DFT results

Na$_{2}$Ag$_{2}$SeS [No. 99]
functional: PET-OMAD-S (machine-learned potential)
unit cell volume: 121.0 Å³
number of formula units Z: 1
volume per atom: 20.16 Å³

Hg$_{2}$PdF$_{4}$ [No. 71]
functional: r2SCAN+rVV10
volume of the unit cell (14 atoms): 241.1 Å³
volume per atom: 17.22 Å³

ordered Cs$_{1.5}$Na$_{0.5}$BeCl$_{4}$ [No. 164]
functional: r2SCAN+rVV10
unit cell volume: 394.2 Å³
number of atoms in the cell: 14

cobalt antimony sulfide (CoSbS) [No. 29]
functional: r2SCAN
cell volume V (Z = 4): 199.2 Å³
volume per atom: 16.60 Å³

ScYO$_{3}$ [No. 161]
functional: PBEsol
cell volume V (hexagonal axes): 380.1 Å³
number of formula units Z: 6

ScInSe$_{3}$ [No. 156]
functional: r2SCAN+D3(BJ)
volume of the unit cell: 133.2 Å³
number of formula units Z: 1
volume per atom: 26.65 Å³

YAgTiS4 [Imma]
functional: HSE06
unit cell volume: 618.0 Å³
number of formula units Z: 4

Sr$_{3}$CaRu$_{4}$P$_{4}$ [No. 107]
functional: r2SCAN
unit cell volume: 570.6 Å³
number of formula units Z: 2

TiCo$_{2}$Ni [No. 123]
functional: r2SCAN
remark: doubtful
cell volume (4 atoms): 46.23 Å³

Li$_{2}$TlCl$_{5}$ [No. 107]
functional: HSE06
remark: doubtful: two programs disagree under PBEsol
unit cell volume: 629.2 Å³
number of atoms in the cell: 16

strontium peroxide (SrO$_{2}$) [No. 71]
functional: vdW-DF3-opt2
volume of the unit cell: 90.60 Å³
number of atoms in the cell: 6

Ba$_{7}$Ti$_{2}$Ta$_{4}$O$_{21}$ [No. 166]
functional: r2SCAN
conventional cell volume (hexagonal axes, Z = 3): 1431 Å³
volume per atom: 14.03 Å³

CuSc$_{2}$InN [No. 123]
functional: r2SCAN
unit-cell volume (Z = 1): 80.27 Å³

VPd$_{3}$Pt$_{4}$ [No. 139]
functional: r2SCAN
unit cell volume: 237.4 Å³
number of formula units Z: 2

Y3BiO3 [C2/m]
functional: r2SCAN
unit-cell volume: 527.5 Å³
number of formula units Z: 4
volume per atom: 18.84 Å³

V$_{3}$B$_{2}$ [No. 127]
functional: r2SCAN
volume of the unit cell: 97.70 Å³
number of atoms in the cell: 10

Cs$_{2}$InNpBr$_{6}$ [No. 59]
functional: r2SCAN+U
cell volume (Z = 2): 891.4 Å³

AlB2-type MgB2 [P6/mmm]
functional: BLYP
cell volume: 29.89 Å³
number of atoms in the cell: 3

Fe$_{6}$Sn$_{3}$Si$_{2}$Ge [No. 71]
functional: AM05
volume of the conventional unit cell (Z = 2): 304.0 Å³
volume per atom: 12.67 Å³

ordered ZnSn$_{0.5}$Ge$_{0.5}$N$_{2}$ [No. 7]
functional: r2SCANh
conventional cell volume: 196.6 Å³
number of atoms in the cell: 16

Sr$_{2}$AlFeO$_{6}$ [No. 123]
functional: PBEsol
volume of the unit cell (10 atoms): 107.6 Å³
volume per atom: 10.76 Å³

K$_{3}$Au$_{3}$As$_{2}$ [No. 164]
functional: r2SCAN+rVV10
unit cell volume (8 atoms): 276.8 Å³

Ti$_{3}$S$_{4}$Te$_{2}$ [No. 156]
functional: rVV10
cell volume V (9 atoms): 201.2 Å³

ordered MoSe$_{1.25}$Te$_{0.75}$ [No. 156]
functional: PET-OMat-S+D3(BJ) (machine-learned potential)
unit cell volume: 255.3 Å³
number of atoms in the cell: 12
volume per atom: 21.28 Å³